formula & space group & method & result \\
\hline
Pb3Er8Bi5Te24 & Cm & r2SCAN+rVV10 & unit cell volume (Z = 2) 2731 Å³; volume per atom 34.14 Å³ \\
trirutile-type magnesium tantalate & - & DFT (PBE) & unit cell volume 210.8 Å³; number of atoms in the cell 18; volume per atom 11.71 Å³ \\
InGaAlP$_{3}$ & P3m1 & DFT (PBEsol) & unit cell volume (6 atoms) 131.5 Å³ \\
Nb$_{4}$Ru$_{3}$PtSi$_{8}$ & I$\bar{4}$2m & PET-OMat-S (machine-learned potential) & unit cell volume 490.0 Å³; number of formula units Z 2 \\